Computed values

Q: What does DFT (LDA) give for rock-salt titanium carbide?
A: The unit-cell volume (Z = 4) is 77.43 Å³.